Crystal & Symmetry & System & Functional & Remark & Result \\
\hline
AlAs & - & Sb migration by the interstitial mechanism, zinc-blende, charge -1 & RPA+ on r2SCAN's orbitals & In r2SCAN a form with the displaced host atom further from the guest, or the host further rearranged, lies up to 0.6 eV below the lowest compact form & migration barrier in all three dimensions 0.73 eV \\
corundum aluminium oxide & - & Mn$_{i}$ migration, q=+3, unpaired electrons: 2 & RPA+ on r2SCAN's orbitals & If the spin changes on the way, to 4 unpaired electrons, the barrier in r2SCAN could be as low as 2.45 eV; In HSE06 the form with 4 unpaired electrons is 0.11 eV lower, and its own barrier is 2.27 eV; this method missed its lab check & migration barrier in all three dimensions 4.14 eV \\
rocksalt magnesia & - & As$_{i}$ migration, q=-1 & r2SCAN & this method missed its lab check & migration barrier in all three dimensions 1.04 eV \\
Ga4As3N & P-43m & N migration by the interstitial mechanism, path: the easiest & r2SCAN on a learned potential's paths & - & E$_{mig}$ 1.71 eV \\
Ge1 Ni1 Pd1 & P4/nmm, No. 129 & nickel vacancy diffusion, path: the easiest & r2SCAN on a learned potential's paths & - & E$_{mig}$ 1.45 eV \\
3C-silicon carbide & - & Ta$_{i}$ migration, q=+4, unpaired electrons: 1 & HSE06 & this method missed its lab check & migration barrier in all three dimensions 2.46 eV \\
SiO2 & - & Mg migration by the interstitial mechanism, α-quartz, charge +2 & RPA+ on r2SCAN's orbitals & this method missed its lab check & ΔE$_{m}$ ([0 0 1] direction) 0.10 eV \\
rutile germanium oxide & P4$_{2}$/mnm, No. 136 & Ta$_{i}$ migration, q=+5 & HSE06 & r2SCAN's barrier changed by -0.85 eV from the smaller supercell to the larger, so it may not be converged in the cell's size; In r2SCAN a form with the displaced host atom further from the guest, or the host further rearranged, lies up to 0.8 eV below the lowest compact form & energy barrier for three-dimensional migration 2.09 eV \\